DFT results

r²SCAN+rVV10 with HSE06 band edges predicts that cubic potassium(110) on a cubic gallium phosphide (110) substrate (remark: this method failed a lab check: a barrier's change between two metals on one substrate) has a ΦBn of 1.47 eV and a ΦBp of 0.74 eV. r²SCAN+rVV10 with HSE06 band edges gives AgMg(110) on C(111) (diamond structure) a ΦBn of 3.83 eV. r²SCAN+rVV10 with HSE06 band edges predicts that the gold(111)/1L-GaTe contact (remark: this method failed a lab check: a barrier's change between two contacts, against spectra) has a ΦBn of 0.644 eV and a ΦBp of 1.478 eV. r²SCAN+rVV10 with HSE06 band edges gives V(110) on SiC(110) (zinc blende structure) a ΦBn of 0.42 eV. r²SCAN+rVV10 with HSE06 band edges predicts that hexagonal cobalt(0001) on a rhombohedral manganese titanate (0001) substrate (remark: this method failed a lab check: a barrier's change between two metals on one substrate) has a ΦBn of 1.81 eV and a ΦBp of 1.55 eV. r²SCAN+rVV10 with HSE06 band edges predicts that tetragonal Hf3Ge2(110) on an orthorhombic CsS(101) substrate (remark: this method failed a lab check: a barrier's change between two metals on one substrate) has a ΦBn of 0.696 eV and a ΦBp of 2.01 eV. r²SCAN with HSE06 band edges predicts that yttrium monosilicide/aluminum nitride (0001) (remark: this method failed its lab check) has a ΦBn of 2.04 eV and a ΦBp of 3.57 eV. r²SCAN+rVV10 with HSE06 band edges predicts that cubic dysprosium dihydride (110) on a cubic iron disulfide (100) substrate (remark: this method failed a lab check: a barrier's change between two metals on one substrate; 4f levels left out) has a ΦBn of 0.31 eV and a ΦBp of 1.93 eV. r²SCAN with hybrid band edges predicts that a-La0.9Ti0.1O1.55 on top of gallium nitride (remark: a learned potential made the glass; this method failed a lab check: barrier for electrons) has an electron barrier from GaN into La0.9Ti0.1O1.55 of 1.85 eV. r²SCAN+rVV10 with HSE06 band edges predicts that a film of ruthenium(0001) on La-terminated X1 oxyorthosilicate-structured lanthanum oxyorthosilicate (010) has a ΦBn of 2.40 eV. r²SCAN with HSE06 band edges gives PtSn4/gallium arsenide (001) (remark: this method failed its lab check) a ΦBn of 0.69 eV and a ΦBp of 0.53 eV. r²SCAN+rVV10 with HSE06 band edges gives cubic cobalt disilicide (110) on a tetragonal silver aluminum selenide (101) substrate (remark: this method failed a lab check: a barrier's change between two metals on one substrate) a ΦBn of 0.966 eV and a ΦBp of 1.35 eV.